(102) famatinite Cu<sub>3</sub>SbS<sub>4</sub> surface (I-42m, no. 121); r2SCAN; surface formation energy: 0.32 J m⁻²
Nd<sub>3</sub>CuSiS<sub>7</sub> (P6<sub>3</sub>, no. 173), evaluated at temperature T = 300 K; r2SCAN; ω at 50% κ<sub>ph</sub> accumulation (100 nm grains): 47 1/cm; ω at 90% κ<sub>ph</sub> accumulation (100 nm grains): 122 1/cm
Rh<sub>6</sub>Zn<sub>5</sub>Si (Immm, no. 71); r2SCAN; stiffness coefficient c<sub>11</sub>: 341 GPa; stiffness coefficient c<sub>12</sub>: 158 GPa; stiffness coefficient c<sub>13</sub>: 122 GPa; stiffness coefficient c<sub>22</sub>: 290 GPa; stiffness coefficient c<sub>23</sub>: 161 GPa; stiffness coefficient c<sub>33</sub>: 336 GPa
ZrRu4Sn3 (I4/mmm); r2SCAN; absolute value of the nuclear quadrupole coupling constant of ruthenium: 10.1 MHz; highest ν<sub>NQR</sub>(Ru): 2.92 MHz
K<sub>2</sub>C<sub>2</sub> (I4<sub>1</sub>/acd, no. 142); r²SCAN shifted to the HSE06 gap; ordinary refractive index at 589 nm: 1.64; index of refraction for c-polarized light (589 nm): 1.54
BaSrAuSi<sub>3</sub> (Fmmm, no. 69); r2SCAN (remark: metallic, and in good metals electrons carry most of the heat); B/G: 1.40; speed of sound (longitudinal): 4.77 km/s; transverse elastic wave velocity v<sub>t</sub>: 2.89 km/s; Debye sound velocity v<sub>D</sub>: 3.19 km/s; Debye temperature θ<sub>D</sub>: 325 K; κ<sub>ph</sub>,min: 0.69 W/(m·K)
La<sub>4</sub>PN<sub>2</sub> (Cmcm, no. 63); r2SCAN; mean atomic volume: 22.4 Å³ per atom
MgZr2Ag (P4mm); r2SCAN; L*: 82; color coordinate a*: 1; CIELAB b*: 4; chroma in the CIE L*a*b* colour space: 4